First-principles data

Ba2AlGe3 (space group Pmm2, no. 25) / r2SCAN meta-GGA / energy above hull: 66 meV/atom / cohesive energy: 3.77 eV/atom / states at Fermi level: 0.45 per eV per atom / unenhanced Sommerfeld coefficient: 6.42 mJ/(mol K²) / density: 5.11 g/cm³
VCr3Ga2C2 (space group P3m1, no. 156) / r2SCAN meta-GGA / energy above hull: 24 meV/atom / cohesive energy: 4.72 eV/atom / states at Fermi level: 0.58 per eV per atom / unenhanced Sommerfeld coefficient: 10.96 mJ/(mol K²) / density: 6.70 g/cm³
BaPt2In9 (space group P6/mmm, no. 191) / r2SCAN meta-GGA / energy above hull: 99 meV/atom / cohesive energy: 3.34 eV/atom / states at Fermi level: 0.40 per eV per atom / unenhanced Sommerfeld coefficient: 11.4 mJ/(mol K²) / density: 8.38 g/cm³ / formation energy with spin-orbit coupling: -0.413 eV/atom
PuSiPO (space group Pmc2_1, no. 26) / r2SCAN meta-GGA / energy above hull: 566 meV/atom / cohesive energy: 4.84 eV/atom / states at Fermi level: 0.57 per eV per atom / unenhanced Sommerfeld coefficient: 5.36 mJ/(mol K²) / density: 7.10 g/cm³ / formation energy with spin-orbit coupling: -1.286 eV/atom